Crystal  Space group  Method  Electric field gradient Vzz at Na [×10²¹ V/m²]  EFG asymmetry parameter η at the Na site  Modulus of the sodium nuclear quadrupole coupling e²Qq/h [MHz]  Highest-frequency Na NQR line [MHz]  Electric field gradient Vzz at Pb [×10²¹ V/m²]  EFG asymmetry parameter η at the Pb site
NaPbYBr6  P-31c  r2SCAN+rVV10  0.049  0.00  0.124  0.062  1.47  0.00